Computed values

Formula	Theory	Remark	Result
a-Si0.79Zr0.12Al0.09OxNy (N/(N+O) = 0.48)	r²SCAN with HSE06's shift	a learned potential made the glass	calculated Tauc gap 4.02 eV; refractive index at 633 nm 1.886
a-Hf0.76Zr0.17Y0.07OxNy (N/(N+O) = 0.47)	r²SCAN with HSE06's shift	a learned potential made the glass	calculated Tauc gap 3.129 eV; refractive index at 633 nm 2.478
amorphous Si53Mg47 oxide	r²SCAN with HSE06's shift	a learned potential made the glass	calculated Tauc gap 5.798 eV; refractive index at 633 nm 1.569
a-Hf0.76Ti0.24O2	r²SCAN with HSE06's shift	a learned potential made the glass	calculated Tauc gap 4.332 eV; refractive index at 633 nm 2.163
a-Hf0.53Zr0.47OxNy (N/(N+O) = 0.25)	r²SCAN with HSE06's shift	a learned potential made the glass	calculated Tauc gap 3.59 eV; refractive index at 633 nm 2.361
amorphous Si64Al25B6P5 oxide	r²SCAN with HSE06's shift	a learned potential made the glass	calculated Tauc gap 6.870 eV; refractive index at 633 nm 1.497
a-Ta0.93Al0.07O2.43	r²SCAN with HSE06's shift	a learned potential made the glass	calculated Tauc gap 4.703 eV; refractive index at 633 nm 2.103
a-Al0.87Si0.13O1.565	r²SCAN with HSE06's shift	a learned potential made the glass	calculated Tauc gap 5.766 eV; refractive index at 633 nm 1.651
amorphous Si56Ge23Na21 oxide	r²SCAN with HSE06's shift	a learned potential made the glass	calculated Tauc gap 5.624 eV; refractive index at 633 nm 1.517
a-Si0.87Ca0.13OxNy (N/(N+O) = 0.14)	r²SCAN with HSE06's shift	a learned potential made the glass	calculated Tauc gap 5.845 eV; refractive index at 633 nm 1.560
a-Ge28Se55Te17	r²SCAN with HSE06's shift	a learned potential made the glass; this method failed a lab check: Tauc gap, between like materials	calculated Tauc gap 1.176 eV
a-Si0.77Zr0.23O2	r²SCAN with HSE06's shift	a learned potential made the glass	calculated Tauc gap 5.985 eV; refractive index at 633 nm 1.604